formula & symmetry & method & result \\
\hline
titanium rhodium germanide TiRh$_{2}$Ge & I4/mmm, no. 139 & PET-OMAD-S (machine-learned potential) & unit cell volume 110.7 Å³; number of atoms in the cell 8; volume per atom 13.84 Å³ \\
Sb$_{2}$P$_{2}$Se$_{3}$Te$_{3}$ & Pm, no. 6 & PBE+D3(BJ) & unit cell volume 531.9 Å³; number of formula units Z 2; volume per atom 26.60 Å³ \\
intermetallic W$_{3}$Ni & Pm$\bar{3}$m, no. 221 & PET-OMat-S (machine-learned potential) & unit cell volume 59.51 Å³; number of atoms in the cell 4 \\
titanium tantalum nickel silicide TiTaNi$_{2}$Si$_{2}$ & Amm2, no. 38 & r²SCAN & unit cell volume (12 atoms) 162.5 Å³ \\
lithium palladium antimonide Li$_{2}$PdSb & F$\bar{4}$3m, no. 216 & r²SCAN & unit cell volume 255.5 Å³; number of atoms in the cell 16; volume per atom 15.97 Å³ \\
Cu$_{3}$In$_{3}$N$_{2}$Bi$_{2}$ & P4mm, no. 99 & GGA-PBEsol & unit cell volume 187.5 Å³; number of formula units Z 1; volume per atom 18.75 Å³ \\
Cd$_{4}$O$_{2}$TeSe & I$\bar{4}$, no. 82 & HSEsol & unit cell volume (Z = 2) 353.5 Å³; volume per atom 22.09 Å³ \\
potassium sodium bismuth oxide K$_{2}$NaBiO$_{4}$ & P2/c, no. 13 & r2SCAN+rVV10 & unit cell volume (16 atoms) 242.7 Å³; volume per atom 15.17 Å³ \\
ScHfSiAs & R3m & r²SCAN & unit cell volume (hexagonal axes, Z = 3) 239.2 Å³; volume per atom 19.93 Å³ \\
NiAuAl2 & P3m1 & r²SCAN & unit cell volume (4 atoms) 58.98 Å³ \\
Li4AgCl5 & Immm & PET-OMat-S (machine-learned potential) & unit cell volume 366.9 Å³; number of formula units Z 2; volume per atom 18.34 Å³ \\
intermetallic LiAu$_{2}$Ga$_{2}$ & P$\bar{3}$m1, no. 164 & r2SCAN+rVV10 & unit cell volume (5 atoms) 85.80 Å³; volume per atom 17.16 Å³ \\
rock-salt InN & Fm-3m & LDA & unit cell volume 97.26 Å³; number of formula units Z 4 \\
uranium cobalt antimonide UCoSb$_{2}$ & P4/nmm, no. 129 & r²SCAN & unit cell volume (Z = 2) 177.5 Å³; volume per atom 22.19 Å³ \\
CaMg3Ti4O12 & R3 & r²SCAN & unit cell volume (hexagonal axes, Z = 3) 640.2 Å³ \\
NiSi5P4 & I-4 & r2SCAN+rVV10 & unit cell volume 354.8 Å³; number of atoms in the cell 20 \\
LiHfPS & P4/nmm & r2SCAN+rVV10 & unit cell volume (Z = 2) 147.7 Å³ \\
IrAu8 & I4/mmm & GGA-PBEsol & unit cell volume 299.6 Å³; number of atoms in the cell 18; volume per atom 16.64 Å³ \\
intermetallic Li$_{2}$SrAl & Fm$\bar{3}$m, no. 225 & r²SCAN & unit cell volume (Z = 4) 380.6 Å³ \\
Chevrel-phase Mo$_{6}$PbS$_{8}$ & - & LDA & unit cell volume (hexagonal axes) 804.3 Å³; number of atoms in the cell 45 \\
yttrium molybdenum nitride YMoN$_{3}$ & P2$_{1}$/m, no. 11 & HSE & unit cell volume (Z = 2) 152.0 Å³; volume per atom 15.20 Å³ \\
La3GaP4 & P21/m & r2SCAN+rVV10 & unit cell volume (16 atoms) 389.1 Å³ \\
C5H4O3 & P21/c & r2SCAN+D4 & unit cell volume (Z = 4) 463.0 Å³ \\
barium silver oxide Ba$_{6}$AgO$_{2}$ & R$\bar{3}$, no. 148 & r2SCAN+rVV10 & unit cell volume (hexagonal axes) 1028 Å³; number of formula units Z 3 \\